Calculated properties

| Formula | Space group | Theory | WF [eV] |
|---|---|---|---|
| Ga2Mo3N2 (0001) | P-6m2 | DFT-r2SCAN | 4.68 |